DFT results

orthorhombic tantalum carbide (TaC) in Cmcm / PET-MAD-S 1.6 (machine-learned potential) / unit cell volume (Z = 4) 98.22 Å³ / volume per atom 12.28 Å³
beta-lead dioxide / PBEsol / unit cell volume (Z = 2) 84.45 Å³ / volume per atom 14.08 Å³
bcc chromium / PET-OMat-S (machine-learned potential) / unit cell volume 23.15 Å³ / number of atoms in the cell 2
orthorhombic CeTeSe in Immm / r2SCAN+rVV10 / unit cell volume 353.4 Å³ / number of formula units Z 4
Cd4Cu in I4/mmm / r2SCAN+SOC / unit cell volume 191.7 Å³ / number of atoms in the cell 10
Li4H in R-3m / r2SCAN / unit cell volume (hexagonal axes) 227.8 Å³ / number of formula units Z 3
cubic RhCu in Pm-3m / PET-OMat-S (machine-learned potential) / unit cell volume (2 atoms) 26.19 Å³
In2Si2O7 in C2/m / PET-OMAD-S (machine-learned potential) / unit cell volume (Z = 2) 265.1 Å³